LaHPo (P$\bar{6}$m2), v$_{La}$ | r2SCAN with HSE06 band edges | number of unpaired spins in charge state +2: 1 | number of unpaired spins in charge state +1: 0.00 | number of unpaired spins in charge state -1: 0.00 | number of unpaired spins in charge state -3: 0.00
Al$_4$CuCo$_3$ (P2/m), +3.6% uniaxial strain parallel to [001] | PBEsol+DMFT | largest persistent d-electron local moment in the paramagnet: 0.205 μ_B | largest instantaneous d-shell magnetic moment: 1.358 μ_B | quasiparticle mass renormalization: 1.379
ordered CdTe$_{0.25}$Se$_{0.75}$ (Pmm2), Se$_{Cd}$, Wyckoff position 1a (0, 0, 0) | HSE | charge-state transition level (2+/1+) referenced to the VBM: 0.05 eV | charge-state transition level (2+/1+) under the CBM: 1.23 eV | charge-state transition level (1+/0) referenced to the VBM: 0.29 eV | charge-state transition level (1+/0) under the CBM: 0.99 eV
Ag7Pt (Fm-3m) | PET-OMAD-S (machine-learned potential) | wavenumber of the lowest-lying optical phonon at the Brillouin zone centre (negative if imaginary): 85.14 1/cm
MoPaBi$_2$O$_8$ (Cmmm) | r²SCAN | spacing between the uppermost valence band and the next one of like spin: 0.95 eV
Pd$_3$Ni (Pnnm) | r²SCAN | volume: 14.2 A^3/atom
Pt$_2$Pd$_5$Mn$_2$ (P$\bar{1}$) | r²SCAN | elastic stiffness constant C$_{45}$: -16.7 GPa | elastic stiffness constant C$_{46}$: 9.9 GPa | elastic stiffness constant C$_{56}$: -3.0 GPa
KEr(SO4)2 (P21/c), at 300 K | r²SCAN | intragranular κ$_{lat}$ along the b axis (grain size 100 nm): 0.72 W/m·K
Mo$_2$La$_3$O$_{10}$ (P1) | r2SCAN+U | enthalpy of formation: -2.99 eV/atom
CuPd (P4/mmm), at the lattice parameters of AuCu | HSE | wavenumber of the lowest-lying optical phonon at the Brillouin zone centre (negative if imaginary): 129.6 1/cm
Ti$_2$Se$_9$ (P$\bar{1}$) | r2SCAN+rVV10 | elastic stiffness constant C$_{11}$: 41.3 GPa | elastic stiffness constant C$_{12}$: 11.8 GPa | elastic stiffness constant C$_{13}$: 14.8 GPa | elastic stiffness constant C$_{22}$: 32.3 GPa | elastic stiffness constant C$_{23}$: 18.0 GPa | elastic stiffness constant C$_{33}$: 37.9 GPa
FeMnV$_6$ (P4/mmm) | r²SCAN (remark: metallic, and in good metals electrons carry most of the heat) | ratio of bulk modulus to shear modulus: 1.86 | longitudinal wave velocity: 5.74 km/s | transverse sound velocity: 3.21 km/s | average sound velocity: 3.57 km/s | characteristic Debye temperature Θ: 456 K | minimum lattice thermal conductivity κ$_{min}$: 1.2 W/m·K
C8H6CrO3 (P21/c) | r2SCAN+rVV10 | volume: 10.5 A^3/atom
VTbB$_4$ (Pbam), (2 1 1) face, top layer VTbB4, then VTbB4 | r²SCAN | E$_{surf}$: 2.47 J/m2
Pd$_4$La$_2$GeSi$_3$ (P$\bar{4}$m2) | r²SCAN | volume-normalised absorption cross-section of a small spherical particle in water over 400–700 nm: 25 μm²/μm³ | volume-normalised absorption cross-section of a small spherical particle in water over 700–1350 nm: 6.6 μm²/μm³
U$_2$MnBa$_3$S$_9$ (P$\bar{3}$m1) | r2SCAN+rVV10 shifted to the HSE06 gap | calculated E$_{onset}$ − E$_g$: 0.13 eV | direct absorption onset at α = 10 μm⁻¹: 2.00 eV | direct absorption coefficient at 589 nm: 32 per μm | ideal solar cell efficiency for a 0.5 μm thick absorber with direct absorption only: 24.3 %